Computed values

According to r²SCAN+rVV10 with HSE06 band edges, Mo vacancy in MoSeS (P-3m1) (in the growth that favours it most) has a defect formation energy at the valence band maximum (q = +1) of 4.12 eV, a defect formation energy at the valence band maximum (q = 0) of 4.14 eV, a defect formation energy at the valence band maximum (q = -1) of 4.52 eV, a defect formation energy at the valence band maximum (q = -2) of 5.38 eV, a defect formation energy at the valence band maximum (q = -3) of 6.57 eV and a defect formation energy at the valence band maximum (q = -4) of 7.96 eV.
At the r²SCAN with HSE06 band edges level, interstitial Li in Cd2(SO4)(OH)2 (C2/c) (in the growth that favours it most) (remark: further charges may be stable) shows a defect formation energy at the valence band maximum (q = +1) of -1.83 eV.
According to r²SCAN+rVV10 with HSE06 band edges, a N vacancy in orthorhombic C6H7N3O3 (P2_12_12_1) (Wyckoff position 4a at (0.19, 0.93, 0.87), chemical potentials set by the host's decomposition phases) (remark: Its formation energy is below zero at every Fermi level, so either the crystal takes up this defect in bulk, or a competing phase that would limit it isn't listed) has a defect formation energy at the valence band maximum (q = +1) of -2.23 eV, a defect formation energy at the valence band maximum (q = 0) of -1.54 eV and a defect formation energy at the valence band maximum (q = -1) of 2.19 eV.
According to r²SCAN with HSE06 band edges, As-site S in cubic RuTaAs (F-43m) (in the growth limit that most favours this defect) has a defect formation energy at the valence band maximum (q = +1) of 1.07 eV and a defect formation energy at the valence band maximum (q = 0) of 2.39 eV.
According to r²SCAN+rVV10 with HSE06 band edges, a H vacancy in monoclinic C11H10O3 (P2_1) (Wyckoff position 2a at (0.08, 0.06, 0.48), chemical potentials set by the host's decomposition phases) (remark: further charges may be stable) has a defect formation energy at the valence band maximum (q = 0) of 1.79 eV and a defect formation energy at the valence band maximum (q = -1) of 4.78 eV.
According to r²SCAN+rVV10 with HSE06 band edges, F on O's site in CaHAsO4·H2O (Pbcn) (site 8d at 0.11 0.01 0.66, in the growth that favours it most) has a defect formation energy at the valence band maximum (q = +1) of -2.13 eV, a defect formation energy at the valence band maximum (q = 0) of 2.34 eV and a defect formation energy at the valence band maximum (q = -1) of 5.35 eV.
At the r²SCAN+rVV10 with HSE06 band edges level, an Ag vacancy in monoclinic AlCdAgTe3 (Cm) (in the growth limit that most favours this defect) shows a defect formation energy at the valence band maximum (q = +1) of 1.22 eV, a defect formation energy at the valence band maximum (q = 0) of 0.51 eV and a defect formation energy at the valence band maximum (q = -1) of 0.59 eV.
According to r²SCAN with HSE06 band edges, Li-site vanadium in rhombohedral NbLi7O6 (R3) (Wyckoff site 9b, x = 0.01, y = 0.39, z = 0.46, growth conditions minimizing the defect formation energy) (remark: The perfect crystal gains by a distortion that a defect or a carrier set off in another calculation, so it is probably unstable at 0 K, and these numbers are for the undistorted form) has a defect formation energy at the valence band maximum (q = +4) of -10.06 eV, a defect formation energy at the valence band maximum (q = +3) of -8.19 eV, a defect formation energy at the valence band maximum (q = +2) of -5.75 eV, a defect formation energy at the valence band maximum (q = +1) of -2.22 eV, a defect formation energy at the valence band maximum (q = 0) of 1.94 eV and a defect formation energy at the valence band maximum (q = -1) of 6.77 eV.
At the r²SCAN with HSE06 band edges level, a native O interstitial in monoclinic MgBi2O4 (C2/m) (in the growth limit that most favours this defect) shows a defect formation energy at the valence band maximum (q = -2) of 4.99 eV.
At the r²SCAN with HSE06 band edges level, La-site Mg in tetragonal ZnLaPO (P4/nmm) (in the growth limit that most favours this defect) shows a defect formation energy at the valence band maximum (q = 0) of 2.11 eV and a defect formation energy at the valence band maximum (q = -1) of 2.12 eV.
At the r²SCAN with HSE06 band edges level, La-site Ce in monoclinic lanthanum niobate (in the growth limit that most favours this defect) shows a defect formation energy at the valence band maximum (q = +1) of -2.75 eV, a defect formation energy at the valence band maximum (q = 0) of 0.05 eV and a defect formation energy at the valence band maximum (q = -1) of 5.42 eV.
At the r²SCAN with HSE06 band edges level, Sb-site Ge in trigonal CsSbP2O8 (P-3) (in the growth limit that most favours this defect) (remark: further charges may be stable) shows a defect formation energy at the valence band maximum (q = -1) of 3.12 eV.
According to r²SCAN with HSE06 band edges, a native N interstitial in monoclinic WYN3 (P2_1/m) (equilibrated with the crystal's decomposition phases) (remark: further charges may be stable) has a defect formation energy at the valence band maximum (q = -3) of 9.13 eV.
According to r²SCAN with HSE06 band edges, N on O's site in In6TeO12 (R-3) (site 18f at 0.03 0.18 0.88, in the growth that favours it most) has a defect formation energy at the valence band maximum (q = +1) of 2.83 eV, a defect formation energy at the valence band maximum (q = 0) of 4.07 eV and a defect formation energy at the valence band maximum (q = -1) of 6.15 eV.
At the r²SCAN+rVV10 with HSE06 band edges level, Te-site O in alpha-molybdenum ditelluride (in the growth limit that most favours this defect) shows a defect formation energy at the valence band maximum (q = -1) of 2.41 eV.
At the r²SCAN with HSE06 band edges level, Si-site As in HP2-silicon disulfide (4e position (0.2, 0.13, 0.66), grown under conditions most conducive to this defect) shows a defect formation energy at the valence band maximum (q = +1) of -0.60 eV, a defect formation energy at the valence band maximum (q = 0) of 1.08 eV and a defect formation energy at the valence band maximum (q = -1) of 3.22 eV.
According to r²SCAN+rVV10 with HSE06 band edges, a Se vacancy in delta-gallium selenide (P6_3mc) (2b site at fractional coordinates 1/3, 2/3, 0.61, optimal growth conditions for forming this defect) has a defect formation energy at the valence band maximum (q = 0) of 1.69 eV, a defect formation energy at the valence band maximum (q = -1) of 2.73 eV and a defect formation energy at the valence band maximum (q = -2) of 3.99 eV.
At the r²SCAN with HSE06 band edges level, a native Al interstitial in monoclinic Al4GeO8 (C2/m) (in the growth limit that most favours this defect) shows a defect formation energy at the valence band maximum (q = +3) of -4.82 eV.
At the r²SCAN with HSE06 band edges level, an In vacancy in rhombohedral InY3O6 (R-3) (Wyckoff site 3b, x = 0, y = 0, z = 0.5, growth conditions minimizing the defect formation energy) shows a defect formation energy at the valence band maximum (q = +3) of 4.58 eV, a defect formation energy at the valence band maximum (q = +2) of 4.82 eV, a defect formation energy at the valence band maximum (q = +1) of 5.65 eV, a defect formation energy at the valence band maximum (q = 0) of 6.59 eV, a defect formation energy at the valence band maximum (q = -2) of 9.12 eV and a defect formation energy at the valence band maximum (q = -3) of 11.06 eV.
According to r²SCAN with HSE06 band edges, In-site Zr in rhombohedral In2C3N6 (R-3c) (equilibrated with the crystal's decomposition phases) (remark: further charges may be stable) has a defect formation energy at the valence band maximum (q = +1) of -1.74 eV.
According to r²SCAN with HSE06 band edges, a Se vacancy in 4M-yttrium fluoroselenide (2e position (0.16, 0.25, 0.99), grown under conditions most conducive to this defect) (remark: further charges may be stable) has a defect formation energy at the valence band maximum (q = +2) of -2.35 eV, a defect formation energy at the valence band maximum (q = +1) of -0.13 eV and a defect formation energy at the valence band maximum (q = 0) of 2.48 eV.
According to r²SCAN+rVV10 with HSE06 band edges, an Ag vacancy in tetragonal silver tetraiodomercurate (P-42m) (equilibrated with the crystal's decomposition phases) has a defect formation energy at the valence band maximum (q = 0) of 1.08 eV and a defect formation energy at the valence band maximum (q = -1) of 1.27 eV.
According to r²SCAN+rVV10 with HSE06 band edges, Ge on As's site in InAsS3 (Pnma) (in the growth that favours it most) (remark: further charges may be stable) has a defect formation energy at the valence band maximum (q = +1) of 0.20 eV, a defect formation energy at the valence band maximum (q = 0) of 0.97 eV and a defect formation energy at the valence band maximum (q = -1) of 1.67 eV.
At the r²SCAN with HSE06 band edges level, Ca-site La in tetragonal Mg3CaSiN4 (I4_1/a) (in the growth limit that most favours this defect) (remark: further charges may be stable) shows a defect formation energy at the valence band maximum (q = +1) of -2.49 eV, a defect formation energy at the valence band maximum (q = -1) of 4.95 eV and a defect formation energy at the valence band maximum (q = -2) of 9.08 eV.